* CoPd2Zn [P4mm], +1.5% biaxial strain in (001), no Poisson relaxation: PBEsol+DMFT largest lasting moment of a d shell in the paramagnet 1.612 μB, largest instantaneous moment of a d shell 1.834 μB